DFT results

tetragonal NiAgP (space group P4/nmm) by GGA-PBEsol → volume of the conventional unit cell (6 atoms) 82.97 Å³